DFT-r2SCAN predicts that trigonal Co2 Fe7 [P-3m1] has a formation energy of -0.1 eV atom⁻¹.
r²SCAN+rVV10 gives rhombohedral Cr1 Nb3 Se8 [R3m] a formation energy of -0.9 eV atom⁻¹.
r²SCAN+rVV10 gives CH4Co2O7P2 [C2/c] a formation energy of -1.4 eV atom⁻¹.
DFT-r2SCAN gives Ni2RhPt [P4/mmm] a formation energy of -0.1 eV atom⁻¹.
LAK predicts that tetragonal Cu3 Ni4 Zn1 [I4/mmm] (remark: doubtful: it includes the strain energy of another functional's geometry) has a formation energy of 0.1 eV atom⁻¹.
r²SCAN+U predicts that V7O8 [Cm] has a formation energy of -2.2 eV atom⁻¹.
HSE06+D3 gives tetragonal Al2 Ge1 Te1 [I-42d] a formation energy of -0.2 eV atom⁻¹.
DFT-HSE06 gives Ca2Hf5O12 [P1] (no spin) a formation energy of -3.5 eV atom⁻¹.
SevenNet-l3i5 (machine-learned potential) gives tetragonal Ni1 Ti2 V2 Zn1 [I-4m2] (remark: doubtful: it relaxed to a cell whose proportions differ from the given one's by over 8%) a formation energy of -0.2 eV atom⁻¹.
DFT-r2SCAN gives orthorhombic Al1 N6 Ta3 [Cmcm] a formation energy of -1.2 eV atom⁻¹.
HSE06+D3 predicts that rutile-type chromium dioxide has a formation energy of -1.9 eV atom⁻¹. In the lab, CrO2 (P42/mnm) shows a formation enthalpy of -610 kJ/mol (298 K).
DFT-r2SCAN predicts that orthorhombic O2 Pd1 Sr1 [Cmcm] has a formation energy of -1.8 eV atom⁻¹.
MACE-MPA-0 (machine-learned potential) gives cubic Ga1 Pd1 Pt1 Ti1 [F-43m] a formation energy of -0.7 eV atom⁻¹.
SevenNet-0 (machine-learned potential) predicts that PtNi7 [P-6m2] has a formation energy of 0.0 eV atom⁻¹.
r²SCAN+rVV10 predicts that trigonal Ni31 Si12 [P321] has a formation energy of -0.5 eV atom⁻¹. Experiment gives it a formation enthalpy of -1850 kJ/mol.
DFT-r2SCAN gives rhombohedral Mg1 O6 Ti2 Zn1 [R3] a formation energy of -3.0 eV atom⁻¹.
DFT-PBEsol predicts that tetragonal La1 Ti2 Zn1 [P4mm] has a formation energy of 0.0 eV atom⁻¹.
r²SCAN+rVV10 predicts that trigonal Ag1 Br9 Cs3 Mg2 [P-3m1] has a formation energy of -1.6 eV atom⁻¹.
r²SCAN+rVV10 gives orthorhombic Ge1 O4 Ti1 [P2_12_12] a formation energy of -2.6 eV atom⁻¹.
DFT-PBEsol gives hexagonal Al1 Ni1 Y1 [P-62m] a formation energy of -0.6 eV atom⁻¹.
DFT-r2SCAN predicts that tetragonal Co4 Ti5 V1 [P4/mmm] has a formation energy of -0.3 eV atom⁻¹.
DFT-r2SCAN gives rhombohedral Ca2 Eu1 Ir1 O6 [R-3] a formation energy of -2.4 eV atom⁻¹.
r²SCAN+rVV10 gives monoclinic Au1 Cr1 Sn1 Te5 [P2_1/m] a formation energy of -0.2 eV atom⁻¹.
DFT-r2SCAN predicts that tetragonal N4 V1 Zr4 [I4/m] has a formation energy of -1.6 eV atom⁻¹.
DFT-PBEsol predicts that AlGaTe3 [Pmm2] has a formation energy of -0.3 eV atom⁻¹.
DFT-HSE06 gives monoclinic Al2 In1 N5 Sc2 [C2/m] a formation energy of -1.2 eV atom⁻¹.
DFT-r2SCAN gives monoclinic Al1 Co3 Nb20 Pt6 [Pm] a formation energy of -0.4 eV atom⁻¹.
DFT-r2SCAN predicts that orthorhombic Al2 Ba3 Ni2 [Pbcm] has a formation energy of -0.1 eV atom⁻¹.
DFT-r2SCAN gives Y3AuZn2 [P4/mmm] a formation energy of -0.6 eV atom⁻¹.
PBE0 predicts that CaB3O3(OH)5·4H2O [P21/c] has a formation energy of -1.6 eV atom⁻¹.
r²SCAN+rVV10 predicts that monoclinic Cl2 F8 Li1 [C2/c] has a formation energy of -1.1 eV atom⁻¹.
DFT-r2SCAN gives hexagonal Ga3 Pd1 U2 [P6/mmm] a formation energy of -0.5 eV atom⁻¹.